Calculated properties

At the r²SCAN+rVV10 level, CaGeBr4 in C2 shows a calculated least direct gap of 3.30 eV.

According to HSE06 with spin–orbit coupling, electron transport in NaCl-type KI has a Seebeck coefficient at 900 K (doping 1e+18 per cm³) of -495 μV/K, a Seebeck coefficient at 900 K (doping 1e+19 per cm³) of -299 μV/K and a Seebeck coefficient at 900 K (doping 1e+20 per cm³) of -126 μV/K.

At the r²SCAN+rVV10 level, IrLu6Br10 in P-1 shows a formation energy of -1.74 eV/atom.

According to r²SCAN, ZnRh5Ti4 in P4/mmm has a field gradient Vzz (Zn) of -1.07 ×10²¹ V/m², a field gradient's asymmetry (Zn) of 0.00, a quadrupole coupling size (Zn) of 3.16 MHz and a highest NQR line (Zn) of 0.948 MHz.

At the r²SCAN level, Rh2CaGe2 in I4/mmm shows a bulk modulus of 113 GPa.

According to r²SCAN, 99Ru Mössbauer spectroscopy of RuHf6Te2 in P-62m has an isomer shift against Ru metal (Ru) of 0.23 mm/s, a quadrupole coupling (Ru) of 1.28 mm/s, a field gradient Vzz (Ru) of 16.5 ×10²¹ V/m² and a field gradient's asymmetry (Ru) of 0.00.

At the r²SCAN with HSE06 band edges level, a missing oxygen atom in ScY3O6 in Cmc2_1 (on the 8b lattice site at 0.16, 0.01, 0.27) shows a zero phonon line (hole capture at charge +1) of 3.46 eV and a mean phonon energy (hole capture at charge +1) of 46 meV.

According to PET-OMat-S (machine-learned potential), GaNiHf4N2 in P-6m2 has a formation energy of -1.08 eV/atom.

According to r²SCAN, Zn2Ca in P6_3/mmc has a colour CIELAB (L*) of 86, a colour CIELAB (a*) of 0.00, a colour CIELAB (b*) of -2 and a colour CIELAB (C*) of 2.

At the r²SCAN level, Pt4LaP6 in C2/c shows a states at the Fermi level of 0.32 per eV per atom.

According to r²SCAN, PtPdTi2Ge2 in Pm has an electron mass (at 3° from the normal to the bc plane) of 1.3 m_e, an electron mass (along b) of 1.6 m_e and an electron mass (at 3° from c) of 2.5 m_e.

According to r²SCAN with spin–orbit coupling, InCuP2Se6 in P-31c (remark: The undoped crystal's own electrons and holes change the coefficient by 10 μV/K or more up to 10¹⁹ per cm³ at 600 K and up to 10²⁰ at 900 K, and the second set's often at heavier doping and lower temperature too. Those values, of which some even have their sign reversed, hang on the gap, and on giving electrons and holes the same relaxation time. r2SCAN usually makes a gap too narrow) has a undoped Seebeck coefficient (a, 300 K) of -802 μV/K, a undoped Seebeck coefficient (a, 600 K) of -408 μV/K, a undoped Seebeck coefficient (a, 900 K) of -302 μV/K, a undoped Seebeck coefficient (c, 300 K) of -614 μV/K, a undoped Seebeck coefficient (c, 600 K) of -349 μV/K and a undoped Seebeck coefficient (c, 900 K) of -269 μV/K.

At the r²SCAN level, Al4NP3 in P3m1 shows a mean electron effective mass of 0.23 m_e.

According to optB88-vdW, Pt2S2SeTe in Pm has a density of states within about 0.4 eV of the Fermi level of 0.265 states/eV per atom.

According to r²SCAN+rVV10, C5H7Cl2N5 in Pnma has a nearest neighbours (H–N) of 1.02 Å, a nearest neighbours (C–H) of 1.08 Å, a nearest neighbours (C–N) of 1.31 Å and a nearest neighbours (H–Cl) of 1.99 Å.

According to r²SCAN, monoclinic PrAl3B4O12 (11-1) (O-terminated, with 2 O beneath) has an outer atoms move out from slab middle (O) of -0.03 Å.

According to r²SCAN, La2Ir3Al in R-3m has a states at the Fermi level per eV per atom of its element (La 5d) of 0.31, a states at the Fermi level per eV per atom of its element (La 4f) of 0.053, a states at the Fermi level per eV per atom of its element (Ir 5d) of 0.25 and a states at the Fermi level per eV per atom of its element (Al 3p) of 0.20.

At the r²SCAN level, CrFeRh4Ga2 in P4/mmm shows a field gradient Vzz (Rh) of 1.19 ×10²¹ V/m² and a field gradient's asymmetry (Rh) of 0.23.

At the r²SCAN level, W2Al in P-3m1 shows a permittivity at 633 nm (ε1) of 12 and a permittivity at 633 nm (ε2) of 16.

According to r²SCAN, InCuNiSr in R3m has a reflectance (450 nm) of 49 %, a reflectance (550 nm) of 46 %, a reflectance (633 nm) of 55 % and a reflectance (650 nm) of 55 %.

At the r²SCAN level, IrAl2In2Ba5O13Cl in P6_3/mmc shows a net magnetic moment of 0.00 μB/atom.

At the AMSET without the carriers' screening of phonons (r²SCAN's bands fitted to HSE06's, with spin-orbit coupling) level, Al2Te2Se in Cc shows a mobility of holes at 600 K by AMSET of 13 cm²/(V s), a peak power factor with holes at 600 K by AMSET of 6.4 μW/(cm K²), a Seebeck coefficient with 10¹⁹ holes per cm³ at 600 K by AMSET of 386 μV/K, a peak figure of merit with holes at 600 K for an assumed lattice of 0.31, a mobility of holes at 600 K by AMSET along the second-best axis of 14 cm²/(V s) and a rate at which polar phonons scatter holes in the pure crystal at 600 K of 141.2 per ps.

According to r²SCAN, Au5Ba2Ge in Imm2 has a nearest neighbours (Au–Ge) of 2.57 Å and a nearest neighbours (Ba–Au) of 3.39 Å.

At the PBE0 level, a complex of a carbon dopant on an oxygen site and a missing oxygen atom in β-Ga2O3 in C2/m (remark: C_O–v_O(+6) may not be converged; the host may rearrange around C_O–v_O(+6)) shows a binding energy (positive if they attract) (C_O(+4) + v_O(+2) → C_O–v_O(+6)) of -1.96 eV.